r2SCAN run on sulvanite (Cu3S4V) finished: Fröhlich polaron constant α of conduction electrons = 0.173, electron polaron binding energy Ep = 8.2 meV, m*_pol (electron) = 2.0 m0, Fröhlich α (holes) = 0.116, binding energy E_pol of a hole polaron = 5.5 meV, h⁺ polaron eff. mass = 0.86 m0
r2SCAN+rVV10 run on Br10La6Rh (P-1, triclinic) finished: La 5d PDOS per atom integrated over occupied states = 1.8, mean energy of the filled lanthanum 5d states measured from the valence band edge = -3.25 eV, La 4f PDOS per atom integrated over occupied states = 0.2, mean energy of the filled lanthanum 4f states measured from the valence band edge = -3.16 eV, Rh 4d PDOS per atom integrated over occupied states = 8.0, mean energy of the filled rhodium 4d states measured from the valence band edge = -3.09 eV
r2SCAN run on AlLa4Mg3 (R-3m, rhombohedral) finished: formation energy per atom = -0.19 eV/atom
r2SCAN run on GaKO12P4 (C2/m, monoclinic) finished: computed VBM–CBM gap = 5.64 eV
r2SCAN run on C15 CaNi2 (remark: the magnetic order is undecided) finished: maximum magnetic moment on an individual atom = 0.25 Bohr magnetons, μ0M = 0.10 T, magnitude of the spin polarization at the Fermi level = 16 %, energetic preference for ferromagnetism over the lowest-lying alternative ordering = 3 meV per magnetic atom
r2SCAN+U run on Br6NpPbTl (P-31c, trigonal) finished: formation energy per atom = -1.43 eV/atom
r2SCAN run on ordered Hf0.5Ti0.5In (P4/mmm, tetragonal) finished: formation energy per atom = -0.26 eV/atom
r2SCAN+U run on Ra2CrNbO6 (Fm-3m) finished: O NQCC (absolute value) = 3.05 MHz, max. NQR freq. (O) = 0.915 MHz
r2SCAN run on LaInGe (P3m1) finished: In 5p PDOS per atom integrated over occupied states = 2.0, occupied In 5p band centre relative to EF = -3.08 eV, Ge 4s PDOS per atom integrated over occupied states = 1.3, occupied Ge 4s band centre relative to EF = -8.91 eV, Ge 4p PDOS per atom integrated over occupied states = 2.8, occupied Ge 4p band centre relative to EF = -2.97 eV
PBEsol run on CuGa3Pr2 (P3m1, trigonal) finished: volume per atom = 21.3 Å³ per atom
r2SCAN+rVV10 with HSE06 band edges run on WTeSe/WSi2N4 vdW heterojunction (remark: this method failed a lab check: barrier for holes) finished: VBO (WSi2N4 relative to WTeSe) = -0.272 eV
MS-B86bl run on AsCO3 (R-3m, rhombohedral) (remark: doubtful: it includes the strain energy of another functional's geometry) finished: formation energy per atom = -0.75 eV/atom
r2SCAN+rVV10 run on W3MoSe8 (P-6m2) finished: total magnetic moment per atom = 0.00 μB/atom
r2SCAN run on spinel CoNi2S4 finished: main component Vzz of the EFG tensor at Ni = -1.99 ×10²¹ V/m², EFG asymmetry (Ni) = 0.00, Ni NQCC (absolute value) = 7.78 MHz, max. NQR freq. (Ni) = 3.89 MHz, main component Vzz of the EFG tensor at Co = 0.00 ×10²¹ V/m², main component Vzz of the EFG tensor at S = -0.55 ×10²¹ V/m²
LDA run on Ag5Al9Pd (R3, rhombohedral), (10-10) in-plane biaxial strain of +3.6% finished: D(E) averaged from about 0.4 eV below to about 0.4 eV above EF = 0.327 states/eV per atom
r2SCAN+rVV10 run on amorphous H40Si37B18C5 (density 1.777 g/cm³) (remark: a learned potential made the glass; the alloy has partly unmixed; this method failed its lab check; its conductivities tend to be low) finished: thermal conductivity at 600 K from Allen-Feldman theory = 0.476 W m-1 K-1